DFT results

[GGA-PBE] CsMn2Sb2 (space group I4/mmm, #139): total magnetic moment per formula unit = 0.00 μB
[HSE] Co3MnO8 (space group P6_3mc, #186): total magnetic moment per formula unit = 0.00 μB
[r²SCAN] Mn2Rb2S4Zn (space group P4_2/nnm, #134): total magnetic moment per formula unit = 0.00 μB
[r²SCAN] Al4C2Si (space group P2_1/c, #14): total magnetic moment per formula unit = 0.00 μB